{"formula": "MnKO2", "sg": "P2_1/m, No. 11", "xc": "r²SCAN+U", "elastic constant (C11) [GPa]": 130, "elastic constant (C12) [GPa]": 25.0, "elastic constant (C13) [GPa]": 40.6, "elastic constant (C22) [GPa]": 239, "elastic constant (C23) [GPa]": 34.9, "elastic constant (C33) [GPa]": 75.9}
{"formula": "Cu2FeSnS4", "sg": "I-42m", "xc": "r²SCAN and PBEsol+U", "elastic constant (C11) [GPa]": 101, "elastic constant (C12) [GPa]": 70.0, "elastic constant (C13) [GPa]": 62.7, "elastic constant (C33) [GPa]": 97.7, "elastic constant (C44) [GPa]": 39.7, "elastic constant (C66) [GPa]": 46.6}
{"formula": "Sc3ZrRh", "sg": "C2/m", "xc": "r2SCAN meta-GGA", "elastic constant (C11) [GPa]": 124, "elastic constant (C12) [GPa]": 56.6, "elastic constant (C13) [GPa]": 56.4, "elastic constant (C22) [GPa]": 144, "elastic constant (C23) [GPa]": 58.2, "elastic constant (C33) [GPa]": 114}
{"formula": "MnK2Se2", "sg": "Ibam, No. 72", "xc": "r²SCAN+rVV10", "elastic constant (C44) [GPa]": 6.3, "elastic constant (C55) [GPa]": 14.1, "elastic constant (C66) [GPa]": 7.9}